Simulation summary

We ran DFT-r2SCAN on a neutral In vacancy in CrVO4-type InPO4 (space group Cmcm) (In-rich) and found that its formation energy without structural relaxation is 10.99 eV and its change in total magnetization is 2.9 μB.
When a neutral missing Zr atom in Zr6ON (space group #155) (lattice site 9d, (x, y, z) = (0.34, 0, 0), μ_Zr at the Zr-rich limit) is calculated with DFT-r2SCAN, the formation energy without structural relaxation is 3.23 eV and the change in total magnetization is 0.0 μB.
When a neutral missing Pd atom in Pd2Ca5 (space group #15) (palladium-rich environment) is calculated with DFT-r2SCAN, the formation energy without structural relaxation is 1.96 eV and the change in total magnetization is 0.0 μB.
We ran r2SCAN+rVV10 on a neutral Y vacancy in Y2ZnSe4 (space group Fd-3m) (Y-rich) and found that its formation energy without structural relaxation is 9.10 eV and its change in total magnetization is 1 μB.
We ran r2SCAN+rVV10 on a neutral Bi vacancy in Bi3SbSe6 (space group P21/m) (site 2e at 0.05 0.25 0.34, Bi-rich) and found that its formation energy without structural relaxation is 3.86 eV.
We ran DFT-r2SCAN on a neutral missing In atom in In4GeS4 (space group #205) (lattice site 24d, (x, y, z) = (0.04, 0.56, 0.73), μ_In at the In-rich limit) and found that its formation energy without structural relaxation is 5.03 eV.